crystal; space group; method; absolute difference between majority- and minority-spin VBM energies [eV]; energy separation between the spin-up and spin-down conduction band minima [eV]
B4 Ni1 O10 Y2; P21/c; r²SCAN+U; 0.40; 1.39
MgV5O10 (magnesium vanadium oxide); P1; r²SCAN+U; 2.46; 0.80